With r2SCAN+rVV10, we obtain for TiN(001) on CrB-structured NbB(010) a W_sep of 2.65 J/m^2, a work of adhesion (limited to the metal's work of cohesion) of 2.65 J/m^2, a contact angle of 61 deg and a separation between the metal and substrate slabs of 2.23 angstrom.
Calculations on Si3Ge(110) [P-4m2] [diamond structure (100)] deposited on PdS2(001) [Pbca] with r2SCAN+rVV10 yield a W_sep of 1.54 J/m^2, a minimum atom–atom distance between film and substrate of 2.17 angstrom and an interface dipole of -0.54 eV.
With r2SCAN+rVV10, we obtain for Dy2O3(110) [Ia-3] deposited on SnSe(010) [Cmcm] a W_sep of 0.74 J/m^2, a minimum atom–atom distance between film and substrate of 2.21 angstrom and an interface dipole of -1.28 eV.
Calculations on In(101) on CaF2(111) (fluorite structure) with r2SCAN+rVV10 (remark: this method failed a lab check: a work of adhesion's change between two substrates) yield a W_sep of 0.29 J/m^2, a work of adhesion (limited to the metal's work of cohesion) of 0.29 J/m^2 and a contact angle of 117 deg.